Ba2Zn4Al2SiGe (Amm2, orthorhombic), uniaxial [001] strain of -0.75%
functional: GGA-PBEsol
lowest optical phonon at the zone centre (negative if imaginary): 52.13 cm⁻¹

Cs2RuI2F4 (C2/m, monoclinic)
functional: r2SCAN+rVV10
site moments (Ru): 1.19 μB
site moments (F): 0.07 μB

CuPO4 (P21/c, monoclinic)
functional: r2SCAN meta-GGA
electron density of states mass: 5.2 m_e
effective density of conduction states at 300 K: 3e+20 per cm³
distance to the next conduction band: 0.27 eV
hole mass: 2.8 m_e
hole density of states mass: 2.9 m_e
effective density of valence states at 300 K: 1.3e+20 per cm³

CuSi2P3 (Imm2, orthorhombic), 600 K
functional: r2SCAN meta-GGA
frequency below which heat is carried (50%): 56 cm-1
frequency below which heat is carried (90%): 175 cm-1

Cs2HfCl8 (C2/m, monoclinic)
functional: r2SCAN+rVV10 shifted to the HSE06 gap
refractive index at long wavelengths: 1.74
electronic permittivity: 3.02
refractive index at 589 nm: 1.78
birefringence at long wavelengths: 0.187
birefringence at 589 nm: 0.224
Abbe number: 26

Ni4RuPt3 (C2/m, monoclinic)
functional: r2SCAN meta-GGA
states at Fermi level with spin-orbit coupling: 1.19 per eV per atom
cohesive energy with spin-orbit coupling: 5.01 eV/atom

VB2 on AlAs(001)
functional: r2SCAN with HSE06 band edges
remark: this method failed its lab check
electron barrier: 1.04 eV
hole barrier: 0.95 eV

MnFe6In4TiO18 (P21212), (001) surface
functional: r2SCAN+U
surface energy: 1.3 J/m2

Cs3LiFeO4 (Cc, monoclinic)
functional: HSE06 hybrid DFT
sizes of the largest moments within atomic spheres (Fe): 3.03 μB
sizes of the largest moments within atomic spheres (O): 0.13 μB

SrSbS2F (P-1), S on F's site, site 2i at 0.0 0.25 1.0
functional: HSE06 hybrid DFT
transition level above valence band (+3/+1): 0.56 eV
transition level below conduction band (+3/+1): 1.50 eV
transition level above valence band (+1/-1): 1.54 eV
transition level below conduction band (+1/-1): 0.52 eV

VZn7 (Fm-3m, cubic), Mo dopant on a vanadium site, substitution level 1/4
functional: AM05
remark: doubtful
density of states within about 0.4 eV of the Fermi level: 0.372 states/eV per atom

Li2EuGeS4 (I-42m)
functional: r2SCAN meta-GGA
bulk over shear modulus: 1.70
longitudinal sound speed: 4.67 km/s
transverse sound speed: 2.68 km/s
mean sound speed: 2.98 km/s
Debye temperature: 324 K
minimum lattice thermal conductivity: 0.74 W/(m K)

Ba2Ag8ZnHg (P-6m2, hexagonal)
functional: HSE06 hybrid DFT
remark: without LO-TO splitting
highest zone-center phonon frequency: 174 cm-1

Ba2Ge2Te5 (Pna21, orthorhombic), I dopant on a Te site, Wyckoff 4a (0.08, 0.7, 0.55), at the chemical potential limit that most favors the defect
functional: r2SCAN+rVV10 with HSE06 band edges
formation energy with Fermi level at valence band top (charge +1): -0.19 eV
formation energy with Fermi level at valence band top (charge 0): 0.89 eV
formation energy with Fermi level at valence band top (charge -1): 2.04 eV

LaCo3Cr4O12 (Im-3)
functional: r2SCAN+U
formation energy: -2.1 eV/atom

K2La2Ti3O10 (I4/mmm), electrons
functional: r2SCAN + SOC
highest power factor over relaxation time (300 K): 3.9 ×10¹⁰ W/(m K² s)
highest power factor over relaxation time (600 K): 8.7 ×10¹⁰ W/(m K² s)
highest power factor over relaxation time (900 K): 15 ×10¹⁰ W/(m K² s)

Nb2V5O10 (P-1, triclinic)
functional: HSE06 hybrid DFT
computed band gap: 1.5 eV

Sc2AgAl (Fm-3m, cubic)
functional: r2SCAN meta-GGA
formation energy: -0.4 eV/atom

Rb3Y2NpSe6 (C2/m)
functional: r2SCAN+rVV10
sizes of spin moments (with spin-orbit coupling, Np): 3.58 μB

CoFeBrCl4 (C2/m)
functional: r2SCAN+U+rVV10
largest spin moment within a sphere: 3.82 μB

Mn2FeIr2CoAlGa (P-4m2, tetragonal), 2/2 SL
functional: r2SCAN+rVV10
largest spin moment on one atom: 3.507 μB

BaSiAs2 (I-42d, tetragonal), 600 K
functional: r2SCAN+rVV10
cubic forces at classical thermal displacements percent of harmonic: 26
four phonon percent of heat carrying phonons scattering: 15
tunnelling percent of conductivity: 16

NaCaLaBr6 (P3, trigonal)
functional: HSE06 hybrid DFT
volume: 28 Å³/atom

AgCrSe2 (R3m), u: 1.0
functional: the RPA on the spins' coupling (on r2SCAN+U's orbitals)
remark: too small to rank the orders
lead of parallel spins by the RPA: -1 meV per magnetic atom

wurtzite-stannite Cu2HgGeS4 (Pmn21, orthorhombic)
functional: r2SCAN meta-GGA
bulk modulus: 76 GPa

KCrO3F (potassium fluorochromate) (P1, triclinic)
functional: HSE06 with spin-orbit coupling
computed band gap: 4.3 eV

ScZrTaO6 (P42nm, tetragonal), -2.4% (001) biaxial strain
functional: B1WC
computed smallest direct gap: 4.895 eV

CaYPt2 (Amm2, orthorhombic)
functional: r2SCAN meta-GGA
volume: 22 Å³/atom

In3PAs2 (Imm2, orthorhombic)
functional: GGA-PBEsol
volume: 27 Å³/atom

CoAs (cobalt arsenide) (Pnma, orthorhombic), (210) surface, slab: large
functional: r2SCAN meta-GGA
adsorption energy of H by r2SCAN: -0.20 eV
adsorption energy of S by r2SCAN: -0.57 eV
adsorption energy of H less that of S by r2SCAN: 0.36 eV

NaBa4Sb3O12 (Im-3m), Ba vacancy, in the growth that favours it most
functional: r2SCAN with HSE06 band edges
formation energy with Fermi level in mid gap: 2.88 eV

Nb5Cr4Fe (P4/mmm, tetragonal)
functional: r2SCAN meta-GGA
interband ε2 (0.5 eV): 69
interband ε2 (0.75 eV): 33
interband ε2 (1 eV): 28
interband ε2 (1.25 eV): 28
interband ε2 (1.5 eV): 26
interband ε2 (2 eV): 33